DFT results

compound, space group, functional, energy relative to the most stable decomposition products [meV/atom]
K2ZnSn, "Cmcm, No. 63", r²SCAN+rVV10, -12